Computed values

rev-vdW-DF2 predicts that rhombohedral (NO)(SO3F) (R3m, No. 160) has a total spin moment per formula unit of 0.00 μB. PBE gives tetragonal YOs2Si2 (I4/mmm, No. 139) a net magnetic moment of 0.00 μB per formula unit. HSE06 predicts that cubic BaSrMgWO6 (F-43m, No. 216) has a total spin moment of 0.00 μB per formula unit. r2SCAN+D3(BJ) predicts that Mg2PrCu9 (P63/mmc) has a magnetic moment of 0.36 μB per formula unit. r2SCAN gives tetragonal Na6CoO4 (P42/nmc, No. 137) (remark: another spin order may be lower) a magnetic moment of 3.00 μB per formula unit. r2SCAN predicts that TiP4 (C2/c) has a net magnetic moment of 0.00 μB per formula unit. PBEsol gives cubic Ca2MgOsO6 (Fm-3m, No. 225) (remark: another spin order may be lower) a magnetic moment per formula unit of 1.36 μB. r2SCAN+U predicts that tetragonal MnVO4 (I41md, No. 109) has a magnetic moment of 4.00 μB/formula unit.